{"compound": "SrRhAs2", "space_group": "Cmcm", "method": "r2SCAN meta-GGA", "resistivity times mean free path along worst axis [×10⁻¹⁶ Ω m²]": 46.4}
{"compound": "orthorhombic FrZnAmSe3", "space_group": "Cmcm", "method": "r²SCAN+rVV10", "band centre from the Fermi level (filled shells, Se 4p) [eV]": -2.43}
{"compound": "trigonal CdZn5S4Se2", "space_group": "P3m1", "system": "on the lattice of MgZn5S4Se2", "method": "GGA-PBEsol", "lowest optical phonon at the zone centre (negative if imaginary) [cm⁻¹]": 27.95}
{"compound": "TiNb2Ru3", "space_group": "P4/mmm", "system": "(110) surface, 8.6 Å film", "method": "GGA-PBEsol", "surface energy [J/m²]": 2.5}
{"compound": "monoclinic TlSbSe2", "space_group": "P21/m", "method": "r²SCAN+rVV10", "energy above hull [meV/atom]": 0.0, "cohesive energy [eV/atom]": 3.03, "density [g/cm³]": 7.17, "formation energy with spin-orbit coupling [eV/atom]": -0.352}
{"compound": "tetragonal Mg3Pt2Ag", "space_group": "P4/mmm", "method": "r2SCAN meta-GGA", "absorption of a small sphere in water (400 to 700 nm) [μm²/μm³]": 20, "absorption of a small sphere in water (700 to 1350 nm) [μm²/μm³]": 3.2}
{"compound": "monoclinic RbCdRuCl6", "space_group": "C2", "method": "r²SCAN+rVV10", "hole mass (at 2° from c) [m_e]": 5.1, "hole mass (at 2° from the normal to the bc plane) [m_e]": 22, "hole mass (along b) [m_e]": 31}
{"compound": "orthorhombic BiMnO3", "method": "HSE06 hybrid DFT", "electronic permittivity": 7.07, "refractive index": 2.66, "birefringence": 0.141, "reflectance below the gap": 0.206, "electronic polarisability [Å³ per formula unit]": 9.67}
{"compound": "Sc4GaSiC2", "space_group": "P-6m2", "method": "r2SCAN meta-GGA", "field gradient Vzz (Ga) [×10²¹ V/m²]": -20.5, "field gradient's asymmetry (Ga)": 0.00, "quadrupole coupling size (Ga) [MHz]": 84.6, "highest NQR line (Ga) [MHz]": 42.3, "field gradient Vzz (Si) [×10²¹ V/m²]": -11.0, "field gradient's asymmetry (Si)": 0.00}
{"compound": "rhombohedral RbIO3", "space_group": "R3m", "system": "on the lattice of CsIO3", "method": "r2SCAN meta-GGA", "mean distance to the nearest neighbour [Å]": 2.086, "mean distance from the Rb site to its 12 nearest neighbours [Å]": 3.356}
{"compound": "tetragonal LaRuSb2", "space_group": "P4/nmm", "method": "r²SCAN+rVV10", "field gradient Vzz (La) [×10²¹ V/m²]": -6.43, "field gradient's asymmetry (La)": 0.00, "quadrupole coupling size (La) [MHz]": 32.0, "highest NQR line (La) [MHz]": 6.86, "field gradient Vzz (Ru) [×10²¹ V/m²]": 0.05, "field gradient's asymmetry (Ru)": 0.00}
{"compound": "cubic YMgZnAl", "space_group": "F-43m", "system": "at 1.5 GPa", "method": "GGA-PBEsol", "volume [Å³ per atom]": 19}